DFT results

compound  symmetry  method  result
Cd4Zn3S5Te2  R3m  DFT-PBEsol  unit cell volume (hexagonal axes) 1035 Å³; number of atoms in the cell 42
antifluorite Rb2Se  -  SCAN  unit cell volume (Z = 4) 514.2 Å³
Pt1 S2 Se2 Zr1  C2/m, monoclinic  vdW-DF-C09  unit cell volume (12 atoms) 253.6 Å³
Sr3LaCu2O8 (strontium lanthanum copper oxide)  Amm2, orthorhombic  DFT (r2SCAN)  unit cell volume (28 atoms) 364.3 Å³
MgAl2O4  Imma  DFT-PBEsol  unit cell volume 261.5 Å³; number of atoms in the cell 28
BaZrSe3 (barium zirconium selenide)  Pnma, orthorhombic  PET-OMAD-S (machine-learned potential)  unit cell volume 531.9 Å³; number of formula units Z 4
spinel HgIn2S4  -  r2SCAN+rVV10  unit cell volume (56 atoms) 1294 Å³; volume per atom 23.10 Å³
Ba3Sc4O9 (barium scandium oxide)  R-3, rhombohedral  r2SCAN+rVV10  unit cell volume (hexagonal axes, 48 atoms) 684.4 Å³